DFT results

crystal, symmetry, system, method, remark, result, measured
ScMoCr4, #216, -, r²SCAN, -, ε2 at 3 eV excluding the intraband (Drude) term 26; ε2 at 5 eV excluding the intraband (Drude) term 11, -
CaMg6ZnO8, P4/mmm, -, r2SCAN shifted to the HSE06 gap, -, refractive index n (λ → ∞) 1.76; high-frequency dielectric constant 3.11; optical constant n at 589 nm 1.78; birefringence in the long-wavelength limit 0.011; birefringence at a wavelength of 589 nm 0.012; Abbe's number 53, -
Sr2NdTaO6, #14, "Sr_Nd, in the growth that favours it most", r2SCAN with HSE06 band edges, -, E_form at the VBM (q = -1) 2.25 eV, -
Ag2Cu2TiTe4, #121, "+1.5% biaxial strain in the (001) plane, other dimensions held", r2SCAN+rVV10, -, strain energy per atom 3.793 meV atom⁻¹; average in-plane stress (tensile positive) 1.498 GPa, -
lanthanum copper oxyselenide, #129, "V_Se, in the growth that favours it most", r2SCAN with HSE06 band edges, further charges may be stable, E_form at the VBM (q = +2) 1.15 eV; E_form at the VBM (q = 0) 2.06 eV; E_form at the VBM (q = -1) 4.24 eV; E_form at the VBM (q = -2) 6.42 eV, -
(PH4)(HI2), #8, -, r2SCAN+rVV10, -, electron effective mass m* 0.70 m_e, -
infinite-layer SrFeO2, P4/mmm, -, r2SCAN+U and HSE06, -, highest longitudinal-optic (LO) polar mode frequency 646 cm^-1, -
lead hexachloroplatinate, #166, -, r2SCAN+rVV10, -, band gap pressure coefficient 29.5 meV/GPa; theoretical change in band gap per unit volumetric strain -0.26 eV; theoretical aV (lowest direct gap) -1.61 eV; modulus of hydrostatic compression 8.9 GPa, -
Ir4BeAl3, #123, -, r²SCAN, -, ΔEf -0.96 eV/atom, -
SrZn(CN2)2, #63, -, r²SCAN, -, average volume of strontium atoms by Bader partitioning 17.5 Å^3; average volume of zinc atoms by Bader partitioning 11.6 Å^3; average volume of carbon atoms by Bader partitioning 7.1 Å^3; average volume of nitrogen atoms by Bader partitioning 17.7 Å^3, -
K2ZnSn2Se6, P4/ncc, -, HSE06, -, theoretical electronic band gap 2.48 eV, K2ZnSn2Se6 (tetragonal): band gap = 1.71 eV
Li2AmN2, #164, -, r²SCAN, -, magnetic moment at the Am site 5.06 Bohr magnetons; magnetic moment at the N site -0.31 Bohr magnetons, -
BiCoSe, #198, "I_Se, in the growth that favours it most", r2SCAN with HSE06 band edges, -, E_form at the VBM (q = +1) 1.19 eV; E_form at the VBM (q = 0) 1.97 eV, -
Rb2CdP2Se6, P21/c, -, r2SCAN+rVV10, -, band gap pressure coefficient -10.9 meV/GPa; theoretical change in band gap per unit volumetric strain 0.21 eV; theoretical aV (lowest direct gap) 0.34 eV; modulus of hydrostatic compression 19.4 GPa, -
Fe5AlSi4, P4/mmm, -, r2SCAN with the coupling to phonons, -, "Sommerfeld coefficient γ (r2SCAN, SOC-corrected where applicable) 4.24 mJ/(mol K²)", -
HfGeBi, #129, -, r²SCAN, -, incompressibility 98 GPa, -